InSe on In2Se3-tet / r²SCAN+rVV10 with HSE06 band edges / electron barrier from the lower sheet into the upper -0.0858 eV